Formula	Symmetry	Case	Theory	Remark	Result
Cu2Ni2Mg7	C2/m	-	r2SCAN meta-GGA	-	interband ε2 (3 eV) 8.1; interband ε2 (5 eV) 2.9
TaCu3S2Te2	Cmm2	at p = 6 GPa	r2SCAN meta-GGA	-	lowest optical phonon at the zone centre (negative if imaginary) 65.86 cm⁻¹; mean electronic relative permittivity 8.538; long-wavelength refractive index (mean over directions) 2.922
alpha-Al2O3	R-3c	Ga on Al's site next to Zn on Al's site	r2SCAN meta-GGA	-	binding energy (positive if they attract) (Ga_Al(0) + Zn_Al(+1) → Ga_Al–Zn_Al(+1)) 0.02 eV; binding energy (positive if they attract) (Ga_Al(0) + Zn_Al(0) → Ga_Al–Zn_Al(0)) 0.01 eV; binding energy (positive if they attract) (Ga_Al(0) + Zn_Al(-1) → Ga_Al–Zn_Al(-1)) 0.00 eV
Ruddlesden–Popper Ti2Sr3O7	-	-	r2SCANh	-	formation energy -3.42 eV/atom
CrTiVO6	P42nm	-	r2SCAN+U	-	site moments (Cr) 2.32 μB; site moments (Ti) 0.04 μB; site moments (V) 0.20 μB
MoCrS4	P-6m2	-	r2SCAN+rVV10	-	shear modulus 29.4 GPa; Young's modulus 73.3 GPa; Poisson ratio 0.25; density 4.33 g/cm³; hydrostatic bulk modulus 33.5 GPa; universal anisotropy index 8.2
CrTiSnO6	P42nm	-	r2SCAN+U	-	field gradient Vzz (Cr) -8.61 ×10²¹ V/m²; field gradient's asymmetry (Cr) 0.48; quadrupole coupling size (Cr) 31.2 MHz; highest NQR line (Cr) 16.2 MHz; field gradient Vzz (Ti) 3.01 ×10²¹ V/m²; field gradient's asymmetry (Ti) 0.29
(011)-oriented orthorhombic germanium disulphide surface	-	S-terminated, with GeS and Ge beneath and, on the other side, S-terminated, with 2 S beneath	r2SCAN+rVV10	-	mean surface energy 0.29 J/m²; mean tensile surface stress averaged over directions -0.1 N/m
Sr3Al4Si2	C2/m	-	r2SCAN meta-GGA	metallic, and in good metals electrons carry most of the heat	bulk over shear modulus 1.26; longitudinal sound speed 5.90 km/s; transverse sound speed 3.66 km/s; mean sound speed 4.04 km/s; Debye temperature 405 K; minimum lattice thermal conductivity 0.84 W/(m K)
Zn2RhNiBa4	P-6m2	-	r2SCAN+rVV10	-	elastic constant (C11) 44.4 GPa; elastic constant (C12) 26.9 GPa; elastic constant (C13) 8.3 GPa; elastic constant (C33) 26.6 GPa; elastic constant (C44) 1.9 GPa
Re4NdSi2	Pnnm	-	r2SCAN meta-GGA	-	mean Bader charge (Nd) 1.58 e; mean Bader charge (Re) -0.29 e; mean Bader charge (Si) -0.21 e
ordered YIn0.5Ga0.5	Amm2	-	DFT-LDA	doubtful: it includes the strain energy of another functional's geometry	formation energy -0.61 eV/atom
U2PaTl3Te6	C2/m	-	r2SCAN+rVV10	-	states at the Fermi level per eV per atom of its element (Tl 6s) 0.002; states at the Fermi level per eV per atom of its element (Tl 6p) 0.021; states at the Fermi level per eV per atom of its element (Pa 6d) 0.21; states at the Fermi level per eV per atom of its element (Pa 5f) 1.44; states at the Fermi level per eV per atom of its element (U 6d) 0.34; states at the Fermi level per eV per atom of its element (U 5f) 0.21
(010)-oriented GaIn2BiS6 surface	P2_1/m	5.7-Å-thick slab	HISS+SOC	-	surface ionization energy 7.02 eV
V2NaO6H	C2/c	-	r2SCAN meta-GGA	-	energy above hull 56 meV/atom; cohesive energy 5.21 eV/atom; density 2.63 g/cm³
KSc(C2O4)2·2H2O	P6_222	-	r2SCAN meta-GGA	-	r2SCAN gap without the coupling 3.78 eV
B3 aluminium antimonide	-	substitutional N on the Sb site (N_Sb)	HSE06 hybrid DFT	-	zero phonon line (hole capture at charge -1) 1.37 eV; relaxation energy (hole capture at charge -1) 0.07 eV; emission peak if radiative (hole capture at charge -1) 1.30 eV; emission width at 300 K (hole capture at charge -1) 0.15 eV
CoAg5F8	I-4	-	HSE06 hybrid DFT	-	sizes of the largest moments within atomic spheres (Co) 2.65 μB; sizes of the largest moments within atomic spheres (Ag) 0.57 μB; sizes of the largest moments within atomic spheres (F) 0.10 μB
Ga2Ni5Te4	P-3m1	-	r2SCAN+rVV10	-	nearest neighbours (Ni–Ni) 2.43 Å; nearest neighbours (Ni–Ga) 2.48 Å; nearest neighbours (Ni–Te) 2.51 Å
VTiI6	P-31m	-	r2SCAN meta-GGA	-	largest atomic moment 2.37 μB; magnetisation 0.00 T; lead of parallel spins over the best other order -38 meV per magnetic atom
MnPbCaCl6	P-31c	temperature: 300 K	r2SCAN+U+rVV10	-	lattice thermal conductivity within one 100 nm grain (a) 0.78 W/(m K); lattice thermal conductivity within one 100 nm grain (b) 0.78 W/(m K); lattice thermal conductivity within one 100 nm grain (c) 0.76 W/(m K)
CrTlI4	C2/c	-	r2SCAN+U+rVV10	-	nearest neighbours (Cr–I) 2.72 Å; nearest neighbours (Tl–I) 3.34 Å
CrNaRb2I6	C2/m	-	r2SCAN+U+rVV10	-	distance to the next valence band of its spin 0.00 eV
NdGaSb2	I-42d	-	r2SCAN+rVV10	-	elongation of the equilibrium shape 1.12; flatness of the equilibrium shape 1; share of the equilibrium shape on its main form of face 40 %; mean surface energy of the equilibrium shape 0.87 J/m²; formation energy of a 5 nm particle -0.599 eV per atom; sphericity of the equilibrium shape 0.94